Within r2SCAN+D3(BJ), monoclinic Zr3SeS2H3Cl3 [Cm] is found to have a unit cell volume of 415.4 Å³ and a number of atoms in the cell of 24.
Within PBE+D3(BJ), tetragonal GaVS2Se2 [P-4m2] is found to have a unit cell volume (6 atoms) of 141.7 Å³ and a volume per atom of 23.61 Å³.
orthorhombic Cd2GaTaAs4 [Pmm2] was studied in PET-OMat-S (machine-learned potential), where its cell volume V equals 215.8 Å³ and its number of atoms in the cell equals 8.
orthorhombic BaCu3In2 [Cmcm] was studied in r2SCAN meta-GGA, where its cell volume equals 520.1 Å³ and its number of atoms in the cell equals 24.
Within DFT (PBEsol), chalcopyrite-type zinc tin antimonide is found to have a volume of the unit cell (16 atoms) of 497.2 Å³ and a volume per atom of 31.07 Å³.
4H-germanium was studied in BLYP, where its volume of the conventional unit cell (8 atoms) equals 205.7 Å³.
Within MS0, hexagonal In2TaAlB8 [P6/mmm] is found to have a volume of the unit cell of 133.4 Å³, a number of atoms in the cell of 12 and a volume per atom of 11.12 Å³.
Within PET-OMat-S (machine-learned potential), tetragonal CsMn2P2 [I4/mmm] is found to have a unit cell volume (Z = 2) of 217.0 Å³.